DFT results

| Compound | Space group | System | Functional | Remark | Result |
|---|---|---|---|---|---|
| cesium hexafluorobismuthate (CsBiF6) | Fm-3m, cubic | - | HSE06 | - | computed band gap 5.67 eV |
| Hf1 In1 S2 | P3m1, trigonal | - | r²SCAN+rVV10 | - | unscreened plasma energy of free electrons 4.37 eV; least unscreened plasma energy over polarisations 1.72 eV; lowest plasmon 2.13 eV; width of clear window above plasmon 0.00 eV; sunlight absorbed by an opaque piece 50 %; daylight through a 10 nm film 71 % |
| I4 In1 Rb3 | Cmmm, orthorhombic | - | r²SCAN+rVV10 | - | electron density of states mass 1.1 m_e; effective density of conduction states at 300 K 3e+19 per cm³; distance to the next conduction band 0.61 eV; hole mass 4.2 m_e; hole density of states mass 11 m_e; effective density of valence states at 300 K 9.5e+20 per cm³ |
| Nd1 S6 Tm3 | P21/m, monoclinic | - | r²SCAN | - | rms displacement along one axis at 0 K (Nd) 0.035 Å; rms displacement along one axis at 0 K (Tm) 0.034 Å; rms displacement along one axis at 0 K (S) 0.050 Å |
| Mo1 O8 V2 | Cmm2, orthorhombic | +1.5% [100] uniaxial strain, lateral dimensions fixed | PBEsol | - | hole mass (harmonic mean over directions) 1.980 m_e; energy relative to the unstrained cell 2.361 meV/atom; uniaxial stress, positive in tension 4.218 GPa |
| TiAl(001) on a GaSb(100) substrate | - | - | r²SCAN+rVV10 with HSE06 band edges | this method failed a lab check: a barrier's change between two metals on one substrate | electron barrier 0.31 eV; hole barrier 0.31 eV |
| Ti2AgN | Pmmn | - | r²SCAN | - | unscreened plasma energy of free electrons 2.46 eV; least unscreened plasma energy over polarisations 1.91 eV; lowest plasmon 12.97 eV; plasmonic quality −ε1/ε2 at 633 nm 0.14; sunlight absorbed by an opaque piece 44 %; daylight through a 10 nm film 26 % |
| Br4 Cl2 Ta1 Tl2 | C2/m, monoclinic | - | PBEsol | doubtful: a missing or small moment may come from starting with too little spin, or none | density of states within about 0.2 eV of the Fermi level 0.864 states/eV per atom |
| C10 Cl4 N4 S4 | P21/c, monoclinic | - | rVV10 | - | electron effective mass 3.61 electron masses |
| Cu1 Li1 O1 | I4/mmm, tetragonal | chlorine on the oxygen site | DD-RSH-CAM | - | transition level above valence band (+1/0) 1.43 eV; transition level below conduction band (+1/0) 1.66 eV; transition level above valence band (0/-1) 2.54 eV; transition level below conduction band (0/-1) 0.55 eV |
| Ir7 Mn1 | Fm-3m, cubic | - | MS0 | not the ground state | magnetic moment 0.36 μB per atom |
| Pb1 Se1 Te2 Zn2 | P3m1, trigonal | at a pressure of 2 GPa | TPSSh | - | computed smallest direct gap 1.237 eV |
| RaP2O6 | P-31m | on the lattice of RaAs2O6 | HSE06 | - | bulk modulus 77 GPa |
| Pb2HgSe2Te | Cm | - | WC | - | formation energy -0.39 eV per atom |
| PdSe2 | Pa-3 | Ge substituting for Pd, 1 in 8 | MACE-MPA-0 (machine-learned potential) | - | substitution energy 0.79 eV |
| Ga4 Pd3 Ti1 Y2 | P-4m2, tetragonal | - | r²SCAN | - | colour CIELAB (L*) 82; colour CIELAB (a*) 2; colour CIELAB (b*) 12; colour CIELAB (C*) 12 |